[PET-OMAD-S (machine-learned potential)] AuSbSn2 (R3m): volume of the unit cell (hexagonal axes) = 308.7 Å³, number of formula units Z = 3
[PET-OMat-S (machine-learned potential)] MoNi (P-6m2): volume of the unit cell = 26.83 Å³, number of formula units Z = 1
[r2SCAN+rVV10] Bi5CdLi6 (P2/m): volume of the unit cell (Z = 1) = 272.0 Å³, volume per atom = 22.67 Å³
[r2SCAN meta-GGA] Be2CdMgS4 (P2_1): volume of the unit cell = 298.4 Å³, number of formula units Z = 2
[GGA-PBEsol] AlPt (P4/mmm): volume of the unit cell (Z = 1) = 28.67 Å³, volume per atom = 14.33 Å³
[GGA-PBEsol] BaCuP (P6_3/mmc): volume of the unit cell = 134.9 Å³, number of atoms in the cell = 6
[GGA-PBE] ZrTaC2 (R-3m): volume of the unit cell (hexagonal axes, 12 atoms) = 144.6 Å³
[r2SCAN meta-GGA] Mg5SSe4 (Immm): volume of the unit cell = 398.1 Å³, number of formula units Z = 2
[GGA-PBEsol] SeTe (P4/mmm): volume of the unit cell = 52.39 Å³, number of atoms in the cell = 2
[PET-OMat-S (machine-learned potential)] Co7Pt (Fm-3m): volume of the unit cell = 371.5 Å³, number of formula units Z = 4
[MS2] tolbachite (CuCl2) (C2/m): volume of the unit cell (Z = 2) = 142.5 Å³, volume per atom = 23.75 Å³
[optPBE-vdW] BaPd2Si (Pmmn): volume of the unit cell (Z = 2) = 186.3 Å³
[MACE-MPA-0 (machine-learned potential)] CoP2PtW2 (Pmn2_1): volume of the unit cell (Z = 2) = 161.2 Å³
[r2SCAN meta-GGA] MnScSi (P-62m): volume of the unit cell = 148.1 Å³, number of atoms in the cell = 9, volume per atom = 16.46 Å³
[GGA-PBEsol] Co4PtSi5 (P4/m): volume of the unit cell = 111.6 Å³, number of formula units Z = 1, volume per atom = 11.16 Å³
[MACE-MPA-0 (machine-learned potential)] AsGa2In2Sb3 (R3m): volume of the unit cell (hexagonal axes, 24 atoms) = 757.8 Å³, volume per atom = 31.57 Å³